Simulation summary

DFT (r2SCAN) predicts that MoRhCu [No. 44] has an interband ε2 (0.5 eV) of 52, an interband ε2 (0.75 eV) of 56, an interband ε2 (1 eV) of 47, an interband ε2 (1.25 eV) of 37, an interband ε2 (1.5 eV) of 28 and an interband ε2 (2 eV) of 31.

DFT (r2SCAN) predicts that Mg2ZrRh4Ga [No. 123] has an interband ε2 (3 eV) of 14 and an interband ε2 (5 eV) of 10.

DFT (r2SCAN) gives MgTiRh [No. 129] an interband ε2 (3 eV) of 14 and an interband ε2 (5 eV) of 8.4.

DFT (r2SCAN) predicts that Hf3Ni2Si3 [No. 63] has an interband ε2 (3 eV) of 14 and an interband ε2 (5 eV) of 9.8.

DFT (r2SCAN) predicts that Sc2AgC [No. 166] has an interband ε2 (3 eV) of 8.5 and an interband ε2 (5 eV) of 6.0.

DFT (r2SCAN) gives CaRh4P2 [No. 136] an interband ε2 (0.5 eV) of 58, an interband ε2 (0.75 eV) of 41, an interband ε2 (1 eV) of 34, an interband ε2 (1.25 eV) of 29, an interband ε2 (1.5 eV) of 31 and an interband ε2 (2 eV) of 30.

DFT (r2SCAN) gives SrAu6Al3 [P1] an interband ε2 (3 eV) of 9.2 and an interband ε2 (5 eV) of 4.5.

DFT (r2SCAN) predicts that HfMnRh2 [No. 123] has an interband ε2 (3 eV) of 17 and an interband ε2 (5 eV) of 13.